Calculated properties

Within DFT (r2SCAN), TaVC in P3m1 is found to have an elastic stiffness constant C13 of 129.7 GPa, an elastic stiffness constant C33 of 481.0 GPa, an elastic stiffness constant C44 of 96.27 GPa, a free-carrier plasma energy averaged over all directions of 2.966 eV, a bare in-plane plasma frequency ωp,ab of 2.866 eV and an unscreened plasma frequency along c of 3.155 eV.

Within DFT-PBEsol, InAl2AsSb2 in I-4m2 is found to have an elastic stiffness constant C13 of 41.95 GPa, an elastic stiffness constant C33 of 76.41 GPa, an elastic stiffness constant C44 of 34.47 GPa, a VRH Poisson's ratio of 0.285, an empirically estimated Vickers hardness of 4.142 GPa and a polycrystalline P-wave velocity of 4.400 km/s.

TiRhAl2 in P4/mmm was studied in DFT (r2SCAN), where its elastic stiffness constant C13 equals 119.1 GPa, its elastic stiffness constant C33 equals 222.6 GPa, its elastic stiffness constant C44 equals 115.7 GPa, its free-carrier plasma energy averaged over all directions equals 4.950 eV, its bare in-plane plasma frequency ωp,ab equals 5.316 eV and its unscreened plasma frequency along c equals 4.121 eV.

β-tin Si was studied in DFT (r2SCAN), where its elastic stiffness constant C13 equals 70.92 GPa, its elastic stiffness constant C33 equals 171.4 GPa, its elastic stiffness constant C44 equals 67.15 GPa, its VRH Poisson's ratio equals 0.278, its polycrystalline P-wave velocity equals 7.860 km/s and its transverse sound velocity vt of the polycrystalline aggregate equals 4.359 km/s. In the lab, Si (Fd-3m) shows a Poisson's ratio of 0.23 (substrate) and a transverse speed of sound of 5.34 km/s. In the lab, Si (cubic, Fd-3m) shows a longitudinal speed of sound of 9 km/s.